DFT results

[MS2] Na (space group Im-3m): transverse speed of sound = 1.54 km/s [observed: transverse speed of sound = 1.7 km/s (293 K)]